DFT results

| compound | symmetry | method | remark | magnetic moment [μB/formula unit] |
|---|---|---|---|---|
| Na2SrMnP2O8 | P-3m1, trigonal | DFT (PBEsol) | another spin order may be lower | 5.00 |
| Mn3Co3Al2N2 | Pmmm, orthorhombic | DFT (PBE) | another spin order may be lower | 1.45 |
| UPtGe | Pnma | DFT (PBE) | - | 0.00 |
| Cs2ScInI6 | Fm-3m | r²SCAN+rVV10 | - | 0.00 |